We ran EAM (force field) on TiAl (R-3m) and found that its conventional cell volume (hexagonal axes) is 99.21 Å³ and its number of atoms in the cell is 6.
We ran DFT (PBEsol) on Na (C2/m) and found that its unit cell volume is 218.2 Å³ and its number of atoms in the cell is 6.
We ran DFT (r2SCAN) on HfZr5In3 (P6_3/mcm) and found that its unit cell volume is 400.3 Å³ and its number of formula units Z is 2.
We ran r2SCAN+rVV10 on elpasolite Cs2NaLuCl6 (Fm-3m) and found that its volume of the unit cell is 1174 Å³ and its number of formula units Z is 4.
We ran DFT (r2SCAN) on Ag2BaFeV2O8 (P-3m1) and found that its volume of the unit cell (14 atoms) is 190.3 Å³ and its volume per atom is 13.60 Å³.
When MnSO3 (R-3) is calculated with r2SCAN+U, the volume of the unit cell (hexagonal axes) is 1165 Å³, the number of formula units Z is 18 and the volume per atom is 12.94 Å³.
When ScTiH3 (P4/nmm) is calculated with DFT (r2SCAN), the unit cell volume is 93.50 Å³ and the number of atoms in the cell is 10.
We ran r2SCANh on zero-dimensional perovskite Cs4PbBr6 (R-3c) and found that its volume of the conventional unit cell (hexagonal axes, Z = 6) is 2884 Å³.
When FePdMn2N (P4/mmm) is calculated with rSCAN (remark: doubtful), the cell volume V is 61.89 Å³ and the number of atoms in the cell is 5.
When Cs2LaBiSe4 (P2/m) is calculated with TM, the cell volume V is 276.0 Å³ and the number of atoms in the cell is 8.
When InB4PSb3As (P1) is calculated with PET-OMAD-S (machine-learned potential), the conventional cell volume is 177.5 Å³ and the number of atoms in the cell is 10.
When thortveitite-type Cd2As2O7 (C2/m) is calculated with DFT (r2SCAN), the unit cell volume (Z = 2) is 302.7 Å³ and the volume per atom is 13.76 Å³.
When CaMgHf2N4 (P2/c) is calculated with DFT (r2SCAN), the conventional cell volume (Z = 2) is 192.3 Å³ and the volume per atom is 12.02 Å³.
When Cs4Na3NbAs4 (P-42m) is calculated with DFT (r2SCAN), the conventional cell volume (12 atoms) is 404.0 Å³.
We ran r2SCAN+D4 on YHSe (P-6m2) and found that its unit cell volume (3 atoms) is 49.53 Å³.
We ran DFT (r2SCAN) on CsCe12O24 (P2/m) and found that its conventional cell volume (Z = 1) is 566.8 Å³.
We ran DFT (r2SCAN) on Y3NbN4 (Cmmm) and found that its conventional cell volume is 213.0 Å³ and its number of atoms in the cell is 16.
When Ba2Mg2BiSbH2 (P2_1/m) is calculated with DFT (r2SCAN), the unit cell volume is 419.5 Å³, the number of formula units Z is 2 and the volume per atom is 26.22 Å³.
We ran SevenNet-l3i5 (machine-learned potential) on HfW2C2 (Immm) and found that its unit cell volume is 128.5 Å³ and its number of formula units Z is 2.
We ran DFT (r2SCAN) on In2Ga5P6Sb (R3m) and found that its cell volume (hexagonal axes) is 963.9 Å³ and its number of formula units Z is 3.
When CuTiS2 (P-3) is calculated with r2SCAN+rVV10, the volume of the unit cell is 1325 Å³ and the number of atoms in the cell is 80.
We ran vdW-DF2 on Mo2Ti2S3Te5 (P3m1) and found that its unit cell volume is 319.6 Å³, its number of formula units Z is 1 and its volume per atom is 26.63 Å³.
When 4H-Ge (P6_3/mmc) is calculated with DFT (PBE), the unit-cell volume is 197.0 Å³ and the number of atoms in the cell is 8.
We ran DFT (r2SCAN) on KLi3Cu4F12 (C2/m) and found that its conventional cell volume is 441.2 Å³ and its number of formula units Z is 2.